formula & space group & case & theory & remark & result \\
\hline
monoclinic Mg$_2$FeTaO$_6$ & P2$_1$/m & - & HSE06 hybrid DFT & - & sizes of the largest moments within atomic spheres (Fe) 4.06 μB \\
monoclinic HfO2 & P21/c & Lu on Hf's site next to S on O's site & HSE06 hybrid DFT & Lu_Hf–S_O(+7) may not be converged; a level of Lu_Hf–S_O may be missing & metastable transition level above valence band (+7/+6) 1.40 eV; metastable transition level below conduction band (+7/+6) 4.29 eV \\